Task: estimate the rev-vdW-DF2 result for Ti₄SeTe₇ (P3m1).
Answer: unit cell volume 319.8 Å³ and number of formula units Z 1

Q: What does r2SCAN+U give for MnBPO4(OH)2 (P3121)?
A: The unit cell volume is 640.2 Å³ and the number of formula units Z is 6.

Q: What does r2SCAN meta-GGA give for PrCr2Si2C (P4/mmm)?
A: The unit cell volume (6 atoms) is 88.20 Å³.

Q: What does SevenNet-0 (machine-learned potential) give for FeNi₃ (Pmmm)?
A: The unit cell volume is 43.70 Å³ and the number of atoms in the cell is 4.

Q: What does DFT (PBEsol) give for K2Hg3Ge2S8 (C2)?
A: The unit cell volume is 774.1 Å³ and the number of atoms in the cell is 30.

Task: estimate the DFT (PBE) result for Y₄Co₁₆B₃C (P6̄m2).
Answer: unit cell volume 294.5 Å³ and number of atoms in the cell 24

Task: estimate the HSE06 hybrid DFT result for Cu₃In (I4/mmm).
Answer: unit cell volume 114.4 Å³, number of formula units Z 2 and volume per atom 14.31 Å³

Q: What does optB86b-vdW give for CaFe₄Sb₁₂ skutterudite?
A: The unit cell volume is 764.0 Å³ and the number of atoms in the cell is 34.

Task: estimate the r2SCANh result for barium zinc orthosilicate (P6₃).
Answer: unit cell volume 622.9 Å³ and number of formula units Z 6

Q: What does r2SCAN+SOC give for LaN2 (C2/c)?
A: The unit cell volume (Z = 4) is 175.8 Å³.

Task: estimate the r2SCAN meta-GGA result for Pd₂Ni₃In₂ (C2/m).
Answer: unit cell volume 201.2 Å³ and number of formula units Z 2

Q: What does EAM (force field) give for TaW (P4/nmm)?
A: The unit cell volume (4 atoms) is 67.07 Å³.

Q: What does DFT (PBEsol) give for Sn₃As₂Se₃S₃ (P1)?
A: The unit cell volume (Z = 1) is 283.9 Å³.

Q: What does DFT (PBE) give for ScIrSi (Pnma)?
A: The unit cell volume is 193.1 Å³ and the number of formula units Z is 4.

Q: What does SevenNet-l3i5 (machine-learned potential) give for nickel carbide (R3̄c)?
A: The unit cell volume (hexagonal axes, Z = 6) is 236.1 Å³.

Q: What does r2SCAN meta-GGA give for tristrontium silicate (P6₃mc)?
A: The unit cell volume (18 atoms) is 285.7 Å³.

Q: What does DFT (PBE) give for CuZn₄O₅ (R3m)?
A: The unit cell volume (hexagonal axes) is 367.9 Å³ and the number of formula units Z is 3.

Task: estimate the DFT-LDA result for GaAlP2 (P3m1).
Answer: unit cell volume 79.64 Å³ and number of formula units Z 1

Task: estimate the r2SCAN meta-GGA result for face-centered cubic silver.
Answer: unit cell volume 69.22 Å³ and number of atoms in the cell 4

Q: What does DFT (PBE) give for MnCoB₂ (P2₁/m)?
A: The unit cell volume is 64.33 Å³ and the number of atoms in the cell is 8.

Q: What does r2SCAN meta-GGA give for PtSnTe (Pca2₁)?
A: The unit cell volume is 280.3 Å³ and the number of atoms in the cell is 12.

Q: What does DFT (PBE) give for V₂ZnB₂ (P6̄m2)?
A: The unit cell volume (Z = 1) is 54.25 Å³ and the volume per atom is 10.85 Å³.

Q: What does PBE+U give for Rb4VSbO5 (Cm)?
A: The unit cell volume is 561.7 Å³, the number of formula units Z is 2 and the volume per atom is 25.53 Å³.

Q: What does r2SCAN meta-GGA give for CaPb₃ (Pm3̄m)?
A: The unit cell volume is 118.6 Å³ and the number of formula units Z is 1.